First-principles data

formula	symmetry	theory	remark	ΔE_f [eV/atom]
Ta3CN2	P-62m	HSE06 hybrid DFT	doubtful: it includes the strain energy of another functional's geometry	-0.97
LiBaAsSe3	P-3	r²SCAN+D3	-	-1.22
CsRb3HFBr2	Pm	r2SCAN meta-GGA	-	-1.79
MoRu8	I4/mmm	rev-vdW-DF2	doubtful: it includes the strain energy of another functional's geometry	0.09
VMoTe2Cl6O3F7	Pm	r²SCAN+rVV10	-	-1.89
Sc4Zr2Pd5Pt	C2/m	r2SCAN meta-GGA	-	-0.90
YSc5Pt6	Cmmm	r2SCAN meta-GGA	-	-1.28
Pt4Si	Pbcm	r2SCAN meta-GGA	-	-0.35
UIr6Ge6	P6/mmm	GGA-PBEsol	not the ground state	-0.24
Al3B2Sb5	Imm2	DFT-LDA	doubtful: it includes the strain energy of another functional's geometry	0.20
Hf2WCo3AlGe2	Pm	GGA-PBEsol	-	-0.41
Al4AsSb3	P3m1	GGA-PBEsol	-	-0.17